| crystal | functional | remark | result |
|---|---|---|---|
| orthorhombic RuP2(010) deposited on cubic BaTe(100) | r2SCAN+rVV10 | - | work of separation 0.76 J/m²; shortest distance across 3.05 Å; interface dipole 1.46 eV |
| rutile IrO2(100) deposited on tetragonal BaS3(100), fit 3 | r2SCAN+rVV10 | this method failed a lab check: work of separation | work of separation 1.64 J/m² |
| orthorhombic AlGaN2(010) [wurtzite (10-10)] deposited on orthorhombic Si2N2O(110) | r2SCAN+rVV10 | - | work of separation 1.63 J/m²; shortest distance across 1.76 Å; interface dipole -0.523 eV |
| hexagonal Mg(0001) deposited on cubic AcH2(111) | r2SCAN+rVV10 | - | work of separation 1.04 J/m²; shortest distance across 2.43 Å; contact potential 1.55 eV |
| cubic CoSi2(111) deposited on orthorhombic ScAlN2(110) [wurtzite (10-10)] | r2SCAN+rVV10 | this method failed a lab check: work of separation | work of separation 1.92 J/m² |
| Sn(100)/fluorite-structured CoSi2(111) interface | r2SCAN+rVV10 | - | work of separation 1.79 J/m²; contact angle 0 degrees; spacing 2.18 Å |
| tetragonal TmOI(001) deposited on tetragonal BaMoO4(001) | r2SCAN+rVV10 | - | work of separation 0.32 J/m²; shortest distance across 3.37 Å; interface dipole -0.20 eV |
| orthorhombic InSbS3(001) deposited on orthorhombic BaSiO3(001) | r2SCAN+rVV10 | - | work of separation 0.34 J/m²; shortest distance across 2.11 Å; interface dipole 1.42 eV |